When cinnabar-type cadmium telluride (+1.2% shear strain between [11-20] and [0001]) is calculated with r2SCAN, the median energy of the optical transitions is 3.680 eV, the energy relative to the unstrained cell is 0.270 meV/atom and the shear stress is 0.232 GPa.
When B1 magnesium telluride is calculated with mBEEF, the median energy of the optical transitions is 4.927 eV.
We ran B1WC on AgGaSO (space group #5) (remark: doubtful: a label or description may not fit the structure that was computed) and found that its median energy of the optical transitions is 7.089 eV.
When Pb3Te2Br2 (space group #12) (-0.75% biaxial strain in the (001) plane) is calculated with PBEsol, the median energy of the optical transitions is 2.846 eV, the energy relative to the unstrained cell is 0.760 meV/atom and the mean in-plane stress, positive in tension is -0.400 GPa.
When SrAu2GeS4 (space group #23) is calculated with EV93, the median energy of the optical transitions is 5.524 eV.
We ran r2SCAN on Mg4HfSiO8 (space group #156) and found that its median energy of the optical transitions is 11.18 eV.
We ran r2SCAN on FrK2AgAu2Sb2 (space group #12) and found that its median energy of the optical transitions is 3.114 eV.
We ran rev-vdW-DF2 on Zr2SOH2Br2 (space group Pm) (+1.2% shear strain between [100] and [010]) and found that its median energy of the optical transitions is 5.378 eV, its energy relative to the unstrained cell is 0.520 meV/atom and its shear stress is 0.818 GPa.
We ran mTASK on MgMoN2 (space group #194) and found that its median energy of the optical transitions is 5.431 eV.
When POCl3 (space group Pmn21) (at 3 GPa) is calculated with rev-vdW-DF2, the median energy of the optical transitions is 9.528 eV.
When SrPbTi6O14 (space group #6) is calculated with GW (G0W0@HSE06), the median energy of the optical transitions is 8.816 eV.
When sulfur trioxide (space group #114) is calculated with SOGGA11, the median energy of the optical transitions is 10.57 eV.
When RbKCdO2 (space group #107) is calculated with HSE06+BSE, the median energy of the optical transitions is 6.008 eV.